According to r²SCAN, Ta5Ga3 (space group I4/mcm, #140) has a ZPE-induced relative change in equilibrium volume of 0.25 % of volume, a mean atomic volume Vat (T = 300 K) of 16.71 Å³/atom, a density at 300 K of 13.84 g cm⁻³, a static-lattice bulk modulus of 194 GPa, a 0 K bulk modulus of 193 GPa and a 300 K bulk modulus of 190 GPa.